Crystal & Space group & Functional & Remark & Result \\
\hline
NbFe4Ga & F-43m, cubic & DFT-r2SCAN & - & magnetic moment per formula unit 7.83 μB \\
magnesium metasilicate & Pbcn, orthorhombic & DFT-r2SCAN & - & magnetic moment per formula unit 0.00 μB \\
PtNi & R-3m & PW91 & - & net moment m per formula unit 0.97 μ_B \\
SrYAgS3 & C2/m, monoclinic & DFT-r2SCAN & - & net moment m per formula unit 0.00 μ_B \\
Tl2V4O9 & C2/m & DFT-r2SCAN & another spin order may be lower & total spin moment 4.00 μB per formula unit \\
NpBe2Si2 & P4/nmm & DFT-r2SCAN & - & magnetic moment per formula unit 3.98 μB \\
NaClO4·2H2O & P-1, triclinic & r²SCAN+rVV10 & - & total magnetic moment 0.00 μB per formula unit \\
Na18AuV5Cl36 & P2/m, monoclinic & DFT-HSE06 & the magnetic order is undecided & magnetic moment per formula unit 10.00 μB \\
Sr6NbO8 & Fm-3m, cubic & DFT-HSE06 & - & magnetic moment per formula unit 0.00 μB \\
SrPdO3 & Cmcm & r²SCAN+rVV10 & - & total magnetic moment per formula unit 0.00 μB \\
Cu2Mg28AlSbO32 & Cmmm, orthorhombic & r²SCANh & - & magnetic moment per formula unit 0.00 μB \\
Co3Al2B2 & Cmmm, orthorhombic & DFT-r2SCAN & - & total magnetic moment 2.23 μB per formula unit \\
Eu3O2S & P-3m1, trigonal & DFT-PBEsol & another spin order may be lower & total spin moment per formula unit 20.71 μB \\
Sr2AgPBr2 & R-3m, rhombohedral & r²SCAN+rVV10 & - & magnetic moment 0.00 μB/formula unit \\
NbW3O8 & Fmmm, orthorhombic & r²SCAN+U & the magnetic order is undecided & total spin moment 1.00 μB/formula unit \\
Sc3PTe & P21/m & DFT-r2SCAN & - & total magnetic moment per formula unit 0.00 μB \\
Ag3ZrNbS5 & P1, triclinic & r²SCAN+rVV10 & - & magnetic moment 0.00 μB per formula unit \\
LaScGa & P4/nmm, tetragonal & DFT-r2SCAN & - & total magnetic moment 1.0 μB/formula unit \\
Co3Sn3As4 & C2/c, monoclinic & r²SCAN+rVV10 & - & net magnetic moment 0.87 μB/formula unit \\
Mg2AlF7 & P-1, triclinic & DFT-r2SCAN & - & net magnetic moment 0.00 μB/formula unit \\
Li4HfO3F2 & Immm & DFT-r2SCAN & - & total magnetic moment per formula unit 0.00 μB \\
NaRuF6 & R-3, rhombohedral & r²SCAN+SOC & other calculations of this phase find no net moment & total magnetic moment 2.99 μB per formula unit \\
Cu2MnIn & Fm-3m & r²SCAN+rVV10 & - & magnetic moment 4.0 μB per formula unit \\
LuGaS2 & R3m, rhombohedral & DFT-r2SCAN & - & total magnetic moment 0.00 μB per formula unit \\